First-principles data

Calculations on orthorhombic BaCuScTe₂Se in Cmcm, orthorhombic with DFT-HSE06 yield a theoretical Eg of 1.0 eV.
With MACE-MPA-0 (machine-learned potential), we obtain for tetragonal GdNi₂P₂ in I4/mmm, tetragonal (+0.8% strain applied along the [100] axis) a V/N of 14 A^3/atom.
With DFT-HSE06, we obtain for monoclinic Cs₂(PF₆)F₂ in C2/m, monoclinic a theoretical Eg of 4.4 eV.
With DFT-r2SCAN, we obtain for tetragonal Sr₂MgAg₃Zn₄ in P-4m2, tetragonal a Sr-4d N(EF) per eV per Sr atom of 1.01, an Ag-4d N(EF) per eV per Ag atom of 0.040 and a Zn-3d N(EF) per eV per Zn atom of 0.006.
With r2SCAN+rVV10, we obtain for monoclinic Tl₂SeBr₆ in P2₁/c, monoclinic a V/N of 30 A^3/atom.
With DFT-r2SCAN, we obtain for the 151Eu Mössbauer parameters of tetragonal EuPdAl₄Si₂ in P4/mmm, tetragonal a δIS (Eu, rel. to EuF₃) of -10.2 mm/s, a quadrupole coupling eQV_zz at the Eu site of 5.65 mm/s, a Vzz(Eu) of 4.49 ×10²¹ V/m² and an EFG asymmetry parameter η at the Eu site of 0.00.
With DFT-PBEsol, we obtain for a neutral boron interstitial (Bᵢ) in cubic RbMgBO₃ in P2₁3, cubic (24-atom simulation cell) a strong-absorption edge at α = 10 × 10⁴ cm⁻¹ of 4.592 eV, a R(589 nm) of 8.388 %, an index of refraction at 589 nm of 1.815, an optical constant k at λ = 589 nm of 0.014, an index of refraction at 193 nm of 1.906 and an optical constant k at λ = 193 nm of 0.295.
Calculations on Co3Al2Si3O12 in Ia-3d with vdW-DF2 yield an elastic constant C33 of 268 GPa, an elastic constant C44 of 76.5 GPa and an elastic constant C66 of 76.5 GPa.
Calculations on orthorhombic MgGaBr₃ in Pnma, orthorhombic with DFT-HSE06 yield a theoretical Eg of 3.3 eV.
With DFT-r2SCAN, we obtain for the cubic ordered Ga₀.₂₅Al₀.₇₅As (100) surface in P-43m, cubic a surface energy per unit area of 1.2 J/m^2.
Calculations on orthorhombic TiRh₅ in Cmmm, orthorhombic (+1% strain applied along the [001] axis) with DFT-HSE06 yield a theoretical Eg of 0.0 eV.
With DFT-r2SCAN, we obtain for orthorhombic Sm₃Ir in Pnma, orthorhombic (remark: 4f moments left out) a total magnetic moment per atom of 0.1 Bohr magnetons per atom.
Calculations on orthorhombic Ca₃BiP in Pmmn, orthorhombic with r2SCAN+rVV10 shifted to the HSE06 gap yield a static index of refraction (electronic only) of 3.01, an ion-clamped dielectric constant of 9.09, an index of refraction at 589 nm of 3.95, a birefringence in the long-wavelength limit of 0.156, a Δn(589 nm) of 0.661 and a direct absorption onset at α = 1 μm⁻¹ of 1.50 eV.
With r2SCAN+rVV10, we obtain for RbAu (110) with a Ti₅Si₄ (001) overlayer a shortest interatomic distance across the interface of 2.39 Å and an interface dipole (ID) of 1.98 eV.
Calculations on trigonal SmTbGeCl₂ in P3m1, trigonal with r2SCAN+rVV10 (remark: 4f levels left out) yield an energy above hull (E_hull) of 2 meV/atom and a density ρ of 5.60 g/cc.
With DFT-r2SCAN, we obtain for monoclinic Ca₂SnF₈ in C2/m, monoclinic (remark: doubtful) a hole eff. mass (directional harmonic avg.) of 4.606 m_e.
With r2SCAN+U, we obtain for TiVF6 in R-3 (at 300 K) a 100 × F_cubic/F_harmonic at classical thermal displacements of 21, a percentage contribution of four-phonon processes to the scattering of heat-carrying phonons of 14 and an off-diagonal contribution to lattice thermal conductivity in percent of 6.
With r2SCAN+rVV10, we obtain for PbSe (100) with a HfRu (110) overlayer (remark: this method failed a lab check: work of separation) a separation work of 2.26 J/m^2.
Calculations on orthorhombic MnIr₃ in Pmmm, orthorhombic with DFT-r2SCAN yield a Vzz(Mn) of 2.30 ×10²¹ V/m², an absolute value of the nuclear quadrupole coupling constant of manganese of 18.4 MHz and a highest NQR transition frequency for Mn of 5.45 MHz.
Calculations on orthorhombic C₁₅H₁₂S₄ in P2₁2₁2, orthorhombic with r2SCAN+rVV10 yield an electron effective mass of 5.40 m_e.
With r2SCAN+U, we obtain for Rb2MoF6 in P-3m1 a ⟨V_Bader⟩(Rb) of 24.3 Å3, a ⟨V_Bader⟩(Mo) of 10.2 Å3 and a ⟨V_Bader⟩(F) of 15.1 Å3.
Calculations on orthorhombic MgHfSe₃ in Cmc2₁, orthorhombic with r2SCAN+rVV10 yield a theoretical Eg of 1.6 eV.
Calculations on Na3P3O9·6H2O in P-1 with r2SCAN+rVV10 yield an E_f of -1.7 eV per atom. When NaH2PO4(H2O) (Pna21) is measured, the formation enthalpy is -438.1 kcal/mol (298 K).
Calculations on Sr3Zn2P4 in C2/m with Boltzmann equation in r2SCAN yield a relative coherence contribution to the lattice thermal conductivity at 300 K (BTE, r2SCAN) of 4.00 % and a mean phonon Γ/ω at 300 K (r2SCAN BTE) of 2.00 %.
Calculations on holmium on the copper site in CuHoS2 in No. 62 (at the chemical potential limit most favorable to the defect) with r2SCAN with HSE06 band edges yield a defect formation energy ΔHD,q (q = +2, EF = EV) of 0.41 eV, a defect formation energy ΔHD,q (q = 0, EF = EV) of 4.73 eV, a defect formation energy ΔHD,q (q = -1, EF = EV) of 7.38 eV, a defect formation energy ΔHD,q (q = -2, EF = EV) of 10.20 eV and a defect formation energy ΔHD,q (q = -3, EF = EV) of 13.53 eV.
With DFT-r2SCAN, we obtain for tugtupite (Na₄BeAlSi₄O₁₂Cl) an elastic constant C16 of -2.2 GPa.
Calculations on monoclinic CsRbTlCl₃ in P2₁/m, monoclinic with r2SCAN+rVV10 yield a V/N of 36 A^3/atom.
With DFT-PBEsol, we obtain for NbVMn2 in P4/mmm a minimum optical phonon frequency ω_min at the Γ point (imaginary modes negative) of 138.4 1/cm.
Calculations on orthorhombic Ta₂Ni₃Ir₃ in Pmmm, orthorhombic with DFT-r2SCAN yield an E_f of -0.5 eV per atom.
Calculations on tetragonal Sc₅Mg₃ in P4/mmm, tetragonal with DFT-r2SCAN yield a number of electrons outside the atoms per formula unit of 0.98.
With r2SCAN+rVV10, we obtain for monoclinic Ba₂SnAs₂ in P2₁/c, monoclinic a ⟨q_Bader⟩(Ba) of 1.31 e, a ⟨q_Bader⟩(Sn) of 0.10 e and a ⟨q_Bader⟩(As) of -1.36 e.
With WC, we obtain for rhombohedral TaSSe in R3m, rhombohedral (remark: doubtful: it includes the strain energy of another functional's geometry) an E_f of -1.0 eV per atom.